compound & space group & case & theory & result & measured \\
\hline
AlAs (aluminium arsenide) & - & -1% biaxial strain parallel to (111) & r2SCAN+D4 & lowest q = 0 optical phonon frequency ν$_{opt}$ (minus sign if imaginary) 365.9 cm-1; orientationally averaged electronic relative permittivity ε$_{r}$,∞ 8.125; static refractive index n(0) averaged over directions 2.850; refractive index difference n$_{e}$ − n$_{o}$ 0.020 & unstrained AlAs (F-43m): electronic permittivity = 8.5; unstrained AlAs (sphalerite, F-43m): refractive index = 3.2 (at 540 nm) \\
C$_{10}$H$_{6}$Cl$_{6}$CoN$_{2}$ & P$\bar{4}$b2 & - & r2SCAN+rVV10 & DOS effective mass m$_{d}$* of the conduction band 19 m_e; N$_{C}$ (300 K) 2.1e+21 cm^-3; CB1–CB2 separation within the CBM spin channel 0.00 eV; hole effective mass 30 m_e; hole DOS mass m$_{dh}$ 15 m_e; valence band effective density of states N$_{v}$ at room temperature 1.5e+21 cm^-3 & - \\
K$_{2}$GeAs$_{2}$ & Ibam & Ge-on-As antisite (Ge$_{\mathrm{As}}$) & r2SCAN+rVV10 with HSE06 band edges & FWHM at room temperature of the luminescence from hole capture by a centre of charge -1 0.26 eV & - \\
MgGeS$_{3}$ & P2$_{1}$/c & - & r2SCAN+rVV10 & occupation n_4s per Ge atom 1.2; mean energy of the filled germanium 4s states measured from the valence band edge -9.85 eV; occupation n_4p per Ge atom 2.2; occupation n_3p per S atom 4.8; mean energy of the filled sulfur 3p states measured from the valence band edge -2.05 eV & - \\
sodium manganese selenide (Na$_{2}$MnSe$_{2}$) & Ibam & - & r2SCAN+rVV10 & theoretical minimum direct band gap 2.56 eV & - \\
C2/c SrSiO3(10-1) on Fm-3m ZrO2(111) & - & - & r2SCAN+rVV10 & work per unit area to separate the interface into two free surfaces 0.915 J/m2; shortest interfacial contact distance 2.11 angstrom; interface dipole Δ -1.04 eV & - \\
Zr5NbC6 & C2/m & (010) surface, 9.8 Å film & DFT-HSE06 & theoretical electronic band gap 0.00 eV & - \\
BaNbO2N & P4mm & - & DFT-r2SCAN & theoretical V(∂E$_{g}$^dir/∂V) 13.1 eV; bulk modulus under hydrostatic loading 76.8 GPa & - \\